Computed values

When Cs2Na2SeIBr [I4mm] is calculated with DFT (LDA) (remark: doubtful: it relaxed to a cell whose proportions differ from the given one's by over 8%), the volume is 38.9 Å³ per atom.
When W3In [P4/mmm] is calculated with HISS, the computed band gap is 0.00 eV.
When TbGa2 [P6/mmm] is calculated with DFT-r2SCAN, the absorption of a small sphere in water (400 to 700 nm) is 13 μm²/μm³ and the absorption of a small sphere in water (700 to 1350 nm) is 7.2 μm²/μm³.
We ran DFT-PBEsol on ZrPdAgSn [F-43m] and found that its lowest optical phonon at the zone centre (negative if imaginary) is 96.74 cm⁻¹.
When Nb2C [P-3m1] is calculated with DFT-r2SCAN (remark: doubtful), the mean Fermi velocity is 3.133 10⁵ m/s.
When C4H4BI3N2 [P-1] is calculated with rVV10 (remark: without LO-TO splitting), the highest zone-center phonon frequency is 3141 cm⁻¹.
We ran DFT-PBEsol on PtHg5 [Cmmm] and found that its density is 16.58 g/cm³, its mean distance to the nearest neighbour is 2.982 Å, its lattice constant a is 4.302 Å, its lattice constant b is 13.50 Å, its lattice constant c is 4.132 Å and its mean distance from the Hg site to its 12 nearest neighbours is 3.058 Å.
When conduction electrons in Zr2SeS3 [Pmn21] is calculated with HSE06 + SOC, the highest power factor over relaxation time (300 K) is 27 ×10¹⁰ W/(m K² s), the highest power factor over relaxation time (600 K) is 69 ×10¹⁰ W/(m K² s) and the highest power factor over relaxation time (900 K) is 100 ×10¹⁰ W/(m K² s).
When the rhombohedral CaGa2As2(10-14)/tetragonal BaTiO3(100) interface is calculated with r2SCAN+rVV10 with HSE06 band edges, the valence offset (film less substrate) is 3.98 eV and the conduction offset (film less substrate) is 1.10 eV.
We ran DFT-HSE06 on the (010) surface of CsCuAs [C2/m] (6.2 Å film) (remark: doubtful: this k-mesh is coarse for a metal) and found that its surface ionization energy is 3.24 eV.
When the (10-10) facet of Ca6NiAs2 [P-62m] (13.6 Å thick layer) is calculated with PBEsol+DMFT, the largest lasting moment of a d shell in the paramagnet is 0.015 μB, the largest instantaneous moment of a d shell is 0.867 μB and the mass enhancement of the quasiparticles is 1.017.
We ran a dielectric-dependent hybrid + SOC on a La0.5Bi0.5ScO3/AgNb0.75Sb0.25O3 heterostructure on a (001) AgNb0.75Sb0.25O3 substrate and found that its hole barrier from the first layer into the second is 0.453 eV, its computed first layer's gap is 3.757 eV and its computed second layer's gap is 2.569 eV.
We ran r2SCANh on BiZn2VO6 [P-1] and found that its volume is 12.9 Å³ per atom.
When Mg4SSe3 [Amm2] is calculated with DFT-r2SCAN, the formation energy is -1.51 eV per atom.
When MnAl2Ge [Cmcm] is calculated with DFT-r2SCAN, the resistivity times mean free path along worst axis is 67.4 ×10⁻¹⁶ Ω m².
We ran DFT-r2SCAN on Sc2C [P-3m1] and found that its absorption of a small sphere in water (400 to 700 nm) is 17 μm²/μm³ and its absorption of a small sphere in water (700 to 1350 nm) is 8.7 μm²/μm³.